- CoB$_{2}$O$_{3}$F$_{2}$ (space group Cmc2$_{1}$, orthorhombic): harmonic phonons (r2SCAN+U+rVV10, with PBEsol+U's Born charges) ratio of upper to lower edge of the lowest phonon band gap (r2SCAN+U, 1 if no gap) 1.07, zero-point energy (r2SCAN+U) 104.7 meV atom⁻¹, vibrational contribution to the entropy at T = 298 K from r2SCAN with a Hubbard U correction 101.6 J/(mol K), vibrational heat capacity C$_{v}$ at 298 K from r2SCAN+U harmonic phonons 116.0 J/(mol K)